Simulation summary

| Crystal | Method | Remark | Result |
|---|---|---|---|
| hexagonal LaZn5(10-10) covered by body-centered tetragonal In(110) | r²SCAN+rVV10 | - | work of separation 1.90 J/m²; shortest distance across 2.60 Å; contact potential 0.0821 eV |
| tetragonal Ba4As2O(001) covered by bcc W(100) | r²SCAN+rVV10 | this method failed a lab check: work of separation | work of separation 1.74 J/m² |
| Pm-3n Mo3Si(111) on P-3m1 Sb2Te(0001) | r²SCAN+rVV10 | - | work of separation 2.61 J/m²; shortest distance across 2.70 Å; contact potential -0.180 eV |
| tetragonal TlInTe2(110) covered by tetragonal ScVO4(100) | r²SCAN+rVV10 | - | work of separation 0.296 J/m²; shortest distance across 2.77 Å; interface dipole 0.472 eV |
| Cmcm V2B3(010) on I4/m Ta4N5(001) | r²SCAN+rVV10 | - | work of separation 6.15 J/m²; shortest distance across 2.00 Å; contact potential 1.19 eV |
| rhombohedral CaCO3(0001) covered by tetragonal TeO2(101) | r²SCAN+rVV10 | - | work of separation 1.01 J/m²; shortest distance across 2.25 Å; interface dipole 0.97 eV |
| monoclinic TiS3(001) covered by tetragonal Mo3B2(201) | r²SCAN+rVV10 | this method failed a lab check: work of separation | work of separation 2.16 J/m² |
| fcc Cu(111) covered by cubic FeNi3(111) | r²SCAN+rVV10 | - | work of separation 4.20 J/m²; shortest distance across 2.50 Å; contact potential 0.149 eV |
| rock-salt MgO(100) covered by Pu2C3-type Y2C3(100) | r²SCAN+rVV10 | this method failed a lab check: work of separation | work of separation 0.725 J/m² |
| tetragonal La2O2Te(101) covered by hexagonal GaS(0001) | r²SCAN+rVV10 | - | work of separation 0.35 J/m²; shortest distance across 3.14 Å; interface dipole 1.20 eV |
| monoclinic ScAl3N4(010) [wurtzite (11-20)] covered by hexagonal CuScO2(10-10) | r²SCAN+rVV10 | - | work of separation 1.50 J/m²; shortest distance across 1.75 Å; interface dipole -0.25 eV |
| F-43m ScNiSb(100) on F-43m InP(100), fit 2 | r²SCAN+rVV10 | - | work of separation 2.37 J/m²; shortest distance across 2.22 Å; interface dipole -0.384 eV |